Computed values

compound	space group	method	result
TaCoCuGa	F-43m	r²SCAN	avg. Bader charge (Ta) 1.12 e; avg. Bader charge (Co) -0.76 e; avg. Bader charge (Cu) -0.38 e; avg. Bader charge (Ga) 0.02 e
CsSc2F7	Cmmm	r²SCAN	avg. Bader charge (Cs) 0.94 e; avg. Bader charge (Sc) 2.28 e; avg. Bader charge (F) -0.78 e
EuTc(PO4)2	C2/m	r²SCAN	avg. Bader charge (Eu) 1.93 e; avg. Bader charge (Tc) 2.15 e; avg. Bader charge (P) 3.88 e; avg. Bader charge (O) -1.48 e
C8H24F6N7NiP	P-1	r2SCAN+rVV10	avg. Bader charge (Ni) 1.21 e; avg. Bader charge (C) 0.31 e; avg. Bader charge (P) 3.99 e; avg. Bader charge (N) -0.73 e; avg. Bader charge (H) 0.10 e; avg. Bader charge (F) -0.83 e
Ba4LaPd3O12	C2/m	r²SCAN	avg. Bader charge (Ba) 1.62 e; avg. Bader charge (La) 2.08 e; avg. Bader charge (Pd) 1.48 e; avg. Bader charge (O) -1.08 e
C16H14INS	P-1	r2SCAN+rVV10	avg. Bader charge (C) 0.03 e; avg. Bader charge (H) 0.09 e; avg. Bader charge (N) -1.29 e; avg. Bader charge (S) 0.28 e; avg. Bader charge (I) -0.73 e
TiV2W2	P21/m	r²SCAN	avg. Bader charge (Ti) 1.13 e; avg. Bader charge (V) 0.42 e; avg. Bader charge (W) -0.99 e
PbNi(SeO3)2	Cmc21	r2SCAN+U	avg. Bader charge (Pb) 1.49 e; avg. Bader charge (Ni) 1.39 e; avg. Bader charge (Se) 2.05 e; avg. Bader charge (O) -1.16 e